Calculated properties

BiHf6In [#200] by DFT (r2SCAN) => energy of formation -0.10 eV/atom
AgTe4Ti2 [#2] by r2SCAN+rVV10 => states at the Fermi level 0.18 per eV per atom
HoNaO12P4 [#14] by hybrid DFT (HSE06) (remark: 4f levels left out) => computed band gap 7.70 eV
Co2LiScSn2 [#164] by DFT (r2SCAN) => volume that the moments add 12.38 %, magnetic deformation 3.33 %
Sr3CoRuO6 [C2/c], neutral O vacancy, site 8f at 0.12 0.09 0.91, O-rich by r2SCAN+U => change of net moment 0.0 μB
Ba3Ga2N4 [#52], electrons in the conduction band by r2SCAN + SOC => Seebeck coefficient at 600 K (doping 1e+18 per cm³) -478 μV/K, Seebeck coefficient at 600 K (doping 1e+19 per cm³) -283 μV/K, Seebeck coefficient at 600 K (doping 1e+20 per cm³) -116 μV/K, Seebeck coefficient at 600 K (doping 1e+21 per cm³) -14 μV/K
GeHf3 [#86], neutral vacancy on the Hf sublattice, 8g site at (0.11, 0.22, 0.03), under Hf-rich conditions by DFT (r2SCAN) => unrelaxed formation energy 3.09 eV
AgAl7 [R-3m] by DFT (r2SCAN) => energy of formation 0.00 eV/atom
Al6Cd4O12Po [#217] by DFT (r2SCAN) => mean Bader basin volume (Cd) 19.3 Å³, mean Bader basin volume (Al) 3.5 Å³, mean Bader basin volume (Po) 50.3 Å³, mean Bader basin volume (O) 18.1 Å³
In4Ti5Zn [#123] by DFT (r2SCAN) => shear modulus 63.8 GPa, Young's modulus 158 GPa, Poisson ratio 0.24, density 6.92 g/cm³, hydrostatic bulk modulus 101 GPa, universal anisotropy index 0.35
As6Ca5In2 [#55] by r2SCAN+rVV10 => electrons per atom (filled shells, In 5s) 1.1, band centre from the valence band top (filled shells, In 5s) -6.58 eV, electrons per atom (filled shells, In 5p) 2.0, electrons per atom (filled shells, As 4s) 1.7, band centre from the valence band top (filled shells, As 4s) -10.43 eV, electrons per atom (filled shells, As 4p) 4.3
Al12NbTi3 [#229] by DFT (r2SCAN) => reflectance at 589 nm 46.48 %, refractive index at 589 nm 3.059, extinction coefficient at 589 nm 2.527, refractive index at 193 nm 1.399, extinction coefficient at 193 nm 3.265
Al5Sb3Te3 [#25] by r2SCAN+rVV10 => distance to the next valence band 0.50 eV
LaPdAg [P-62m] by DFT (r2SCAN) => mean Bader charge (La) 1.50 e, mean Bader charge (Pd) -1.00 e, mean Bader charge (Ag) -0.49 e
K2HfH6 [P-62m], H vacancy, site 3g at 0.69 0 0.5, in equilibrium with the phases into which the crystal would decompose by r2SCAN with HSE06 band edges => formation energy with Fermi level in mid gap 0.35 eV
GeIn2PbTe2 [#8] by rVV10 => shear modulus (Hill average) 12.07 GPa, Young's modulus (Hill average) 31.47 GPa, Poisson's ratio (Hill average) 0.304